At the PET-MAD-S 1.6 (machine-learned potential) level, Hf2ZrTi3Sn3 (Amm2, no. 38) shows a heat of formation of -0.40 eV atom⁻¹.
According to r²SCAN, Hf2Pd3Cu (P4mm, no. 99) has a shear modulus of 65 GPa and a tensile modulus of 173 GPa.
At the r²SCAN level, FePd9Bi2 (P4/mmm, no. 123) shows a worst-axis resistivity scaling figure of merit ρ0 × λ of 30.2 ×10⁻¹⁶ Ω m² and a transport spin polarisation of -15 %.
At the r²SCAN level, LaRhAl5 (P4/mmm) shows an interband ε2 at 3 eV of 16 and an interband ε2 at 5 eV of 7.3.